Computed values

HfZr3O8 in I-42m / r²SCAN / Δa/a (%) per 1% ΔV/V 0.24 / percentage change in lattice constant c for a volume change of 1% 0.51
Al2CoZr6 in P-62m / r²SCAN / Δa/a (%) per 1% ΔV/V 0.32 / percentage change in lattice constant c for a volume change of 1% 0.36